Computed values

At the DFT-r2SCAN level, K2TaBiO6 (Fm-3m) shows a unit cell volume (40 atoms) of 539.8 Å³ and a volume per atom of 13.49 Å³.
At the DFT-PBEsol level, rhombohedral B9C2N9 (R3m, rhombohedral) shows a unit cell volume (hexagonal axes) of 700.8 Å³, a number of formula units Z of 6 and a volume per atom of 5.840 Å³.
At the r2SCAN+rVV10 level, monoclinic K2CeUTe4 (P2/m, monoclinic) shows a unit cell volume of 299.3 Å³ and a number of formula units Z of 1.
According to DFT-r2SCAN, CaF2 (Pnma) has a unit cell volume (12 atoms) of 147.2 Å³.
At the DFT-r2SCAN level, cubic PrYFe4 (F-43m, cubic) shows a unit cell volume (24 atoms) of 412.1 Å³.
According to optB88-vdW, monoclinic Zr5TiN6 (C2/m, monoclinic) has a unit cell volume (Z = 2) of 284.3 Å³.
According to MACE-MPA-0 (machine-learned potential), cubic Mg2AuRh (Fm-3m, cubic) has a unit cell volume (Z = 4) of 261.4 Å³ and a volume per atom of 16.34 Å³.
At the DFT-r2SCAN level, monoclinic Ti3Ni2Rh (P2/m, monoclinic) shows a unit cell volume of 82.86 Å³, a number of formula units Z of 1 and a volume per atom of 13.81 Å³.
At the RPBE level, orthorhombic Sn2ZnO3 (Cmm2, orthorhombic) (remark: doubtful: it relaxed to a cell whose proportions differ from the given one's by over 8%) shows a unit cell volume (Z = 4) of 534.3 Å³.
According to DFT-PBEsol, hexagonal close-packed Li (remark: doubtful) has a unit cell volume (2 atoms) of 40.74 Å³.
According to DFT-PBEsol, Sn4Ge (I4/m) has a unit cell volume of 244.4 Å³ and a number of atoms in the cell of 10.
According to PET-OMat-S (machine-learned potential), L11 PtCu (R-3m, rhombohedral) has a unit cell volume (hexagonal axes) of 83.52 Å³ and a number of formula units Z of 3.
According to r2SCAN+D4, monoclinic GaAl2Se3 (C2/c, monoclinic) has a unit cell volume (48 atoms) of 1201 Å³ and a volume per atom of 25.03 Å³.
According to PET-OMat-S (machine-learned potential), chalcopyrite CdSnAs2 has a unit cell volume (16 atoms) of 473.4 Å³ and a volume per atom of 29.59 Å³.
At the DFT-r2SCAN level, monoclinic SrTa2Si4O14 (Pc, monoclinic) shows a unit cell volume (Z = 2) of 596.0 Å³ and a volume per atom of 14.19 Å³.
According to DFT-r2SCAN, AlB2-type PuB2 (P6/mmm) (remark: not the ground state) has a unit cell volume (Z = 1) of 35.51 Å³ and a volume per atom of 11.84 Å³.
According to DFT-r2SCAN, Y2Zr3Zn2 (R3m) has a unit cell volume (hexagonal axes, 21 atoms) of 480.3 Å³.
At the DFT-r2SCAN level, Co2PdAl3 (P4/mmm) shows a unit cell volume of 73.59 Å³ and a number of atoms in the cell of 6.
According to r2SCAN+rVV10, KInSe2 (Fdd2) has a unit cell volume (Z = 8) of 1003 Å³ and a volume per atom of 31.35 Å³.
According to DFT-r2SCAN, tetragonal Sr2Pt4AuAs3 (P-4m2, tetragonal) has a unit cell volume (Z = 1) of 203.7 Å³.
At the r2SCAN+rVV10 level, Cs3Sc8Hf4O8N8 (R-3m) shows a unit cell volume (hexagonal axes, Z = 3) of 1295 Å³.
According to DFT-PBE, KAgHN (R3m) has a unit cell volume (hexagonal axes, 12 atoms) of 207.8 Å³.
According to Stillinger-Weber (force field), CdZnS2 (P3m1) has a unit cell volume (4 atoms) of 88.64 Å³ and a volume per atom of 22.16 Å³.
According to MACE-MPA-0 (machine-learned potential), rhombohedral V4IrNi3 (R-3m, rhombohedral) has a unit cell volume (hexagonal axes, Z = 3) of 309.2 Å³.